r2SCAN+rVV10 predicts that BaSm2S4 (space group Pnma) has an elastic constant C11 of 65.1 GPa, an elastic constant C12 of 36.8 GPa, an elastic constant C13 of 29.8 GPa, an elastic constant C22 of 121 GPa, an elastic constant C23 of 50.1 GPa and an elastic constant C33 of 107 GPa.

r2SCAN+U predicts that monoclinic Ca2CoF6 (space group P2_1/c) has an elastic constant C46 of 3.7 GPa.

r²SCAN gives rhombohedral YPdCuZn (space group R3m) an elastic constant C11 of 160 GPa, an elastic constant C12 of 76.3 GPa, an elastic constant C13 of 59.5 GPa, an elastic constant C33 of 107 GPa, an elastic constant C44 of 28.8 GPa and an elastic constant C14 of 10.8 GPa.

r²SCAN predicts that cubic V3Co (space group Pm-3n) has an elastic constant C11 of 442 GPa, an elastic constant C12 of 122 GPa and an elastic constant C44 of 99.0 GPa.